formula; space group; method; remark; result
ErPO4; I41/amd; DFT (r2SCAN); -; "unit-cell volume 278.9 Å³; number of atoms in the cell 24; volume per atom 11.62 Å³"
HfSc3N4; Pm-3m; DFT (r2SCAN); -; "cell volume 90.90 Å³; number of formula units Z 1"
tetragonal Hg5SeTe4; I-4, No. 82; DFT (PBEsol); -; "volume of the conventional unit cell 670.2 Å³; number of formula units Z 2"
orthorhombic Pd5Mn; Cmmm, No. 65; DFT (PBEsol); -; "volume of the unit cell (Z = 2) 172.7 Å³; volume per atom 14.39 Å³"
Ni6Ge2C; P-62m; DFT (r2SCAN); -; "unit cell volume 94.77 Å³; number of formula units Z 1"
rhombohedral Sc2O3; R-3c, No. 167; PBE0; -; "volume of the unit cell (hexagonal axes) 348.9 Å³; number of formula units Z 6"
trigonal SnZrS2Se2; P-3m1, No. 164; r²SCAN+D3(BJ); -; "volume of the conventional unit cell 292.0 Å³; number of formula units Z 2; volume per atom 24.34 Å³"
akimotoite (MgSiO3); R-3, No. 148; DFT (PBE); -; "unit-cell volume (hexagonal axes, Z = 6) 273.6 Å³; volume per atom 9.120 Å³"
orthorhombic Ga3In2As5; Imm2, No. 44; GFN1-xTB (tight binding); -; "cell volume 491.9 Å³; number of formula units Z 2"
trigonal MnPO3; P-31m, No. 162; r²SCAN+U; -; unit cell volume (Z = 2) 123.1 Å³
tetragonal In2Cu2AuPdZr2; P-4m2, No. 115; DFT (PBEsol); -; "unit cell volume 137.3 Å³; number of formula units Z 1; volume per atom 17.16 Å³"
HfWN2; P-3m1; DFT (PBE); -; "cell volume (4 atoms) 44.09 Å³; volume per atom 11.02 Å³"
trigonal Nb3TeS5; P31m, No. 157; GFN1-xTB (tight binding); doubtful: it relaxed to a cell whose proportions differ from the given one's by over 8%; conventional cell volume (9 atoms) 149.0 Å³
monoclinic ScY2BN4; P2/m, No. 10; DFT (PBEsol); -; volume of the conventional unit cell (8 atoms) 95.35 Å³
trigonal Cu3NiRu2; P-3m1, No. 164; MACE-MPA-0 (machine-learned potential); -; "cell volume V (Z = 1) 75.68 Å³; volume per atom 12.61 Å³"
Pb; P63/mmc; DFT (r2SCAN); -; "volume of the conventional unit cell 124.6 Å³; number of atoms in the cell 4"